Cs4PbNp3O12 [Im-3m] by r2SCAN => E above hull 22 meV/atom, E_coh 5.26 eV atom⁻¹, density 7.83 g/cm3, energy of formation including the spin-orbit interaction -2.635 eV atom⁻¹
LaY2In3Te6 [C2/m] by r2SCAN+rVV10 => E above hull 53 meV/atom, E_coh 4.16 eV atom⁻¹, density 5.75 g/cm3, energy of formation including the spin-orbit interaction -1.155 eV atom⁻¹
Pd(IO3)2 [Pbca] by r2SCAN+rVV10 => E above hull 7 meV/atom, E_coh 3.07 eV atom⁻¹, density 5.85 g/cm3, energy of formation including the spin-orbit interaction -0.342 eV atom⁻¹
CsRbSnTeSe2 [C2/m] by r2SCAN+rVV10 => E above hull 19 meV/atom, E_coh 3.16 eV atom⁻¹, density 4.24 g/cm3, energy of formation including the spin-orbit interaction -0.996 eV atom⁻¹
C12H28N4O2P2 [P-1] by r2SCAN+rVV10 => E above hull 160 meV/atom, E_coh 4.19 eV atom⁻¹, density 1.32 g/cm3
Na2U(PO4)2 [P-3] by r2SCAN+U => E above hull 9 meV/atom, density 4.08 g/cm3
Ca2N2Se [P-1] by r2SCAN => E above hull 45 meV/atom, E_coh 4.53 eV atom⁻¹, density 3.35 g/cm3
SrMg5Br12 [C2/m] by r2SCAN+rVV10 => E above hull 33 meV/atom, E_coh 3.40 eV atom⁻¹, density 3.84 g/cm3